Simulation summary

CsCuCdSe2 (#67) | HSE06 | formation energy from the elements: -0.85 eV atom⁻¹
MnFeAs4 (#10) | r2SCAN | EFG tensor eigenvalue Vzz for Mn: -3.89 ×10²¹ V/m² | manganese electric field gradient (EFG) asymmetry parameter: 0.22 | magnitude of CQ(Mn): 31.1 MHz | highest NQR transition frequency for Mn: 9.23 MHz | EFG tensor eigenvalue Vzz for Fe: -7.54 ×10²¹ V/m² | iron electric field gradient (EFG) asymmetry parameter: 0.94
Cu2Zn8Al (#12) | r2SCAN (remark: elastically unstable) | stiffness coefficient c11: 169 GPa | stiffness coefficient c12: 83.6 GPa | stiffness coefficient c13: 83.7 GPa | stiffness coefficient c22: 135 GPa | stiffness coefficient c23: 79.5 GPa | stiffness coefficient c33: 106 GPa
a-LaHfOx (La:Hf = 83:17) | r2SCAN+rVV10 (remark: a learned potential made the glass) | k_min(300 K) in the Cahill-Pohl model: 0.71 W m-1 K-1 | glass-limit thermal conductivity from Cahill's formula for T ≫ ΘD: 0.77 W m-1 K-1 | compressional wave velocity: 4.43 km/s | transverse elastic wave velocity: 2.20 km/s
Yb3Ir3Ga8 (#71) | r2SCAN | stiffness coefficient c44: 40.6 GPa | stiffness coefficient c55: 74.4 GPa | stiffness coefficient c66: 48.9 GPa
Sc2HfInC (P4/mmm) | r2SCAN | EFG tensor eigenvalue Vzz for C: -0.51 ×10²¹ V/m² | carbon electric field gradient (EFG) asymmetry parameter: 0.00
Bi4As2Se3S (Cm) | PBEsol0 | atomic volume: 26.4 Å^3/atom
C2H2N2S (#62), at 4 GPa | r2SCAN+D3(BJ) | b lattice parameter: 5.666 angstrom | c lattice constant: 5.716 angstrom | ρ: 1.832 g/cm^3 | mean nearest-neighbour (NN) spacing: 1.189 angstrom | minimum first-shell distance around H: 1.014 angstrom | distance from H to its farthest first-shell neighbor: 1.019 angstrom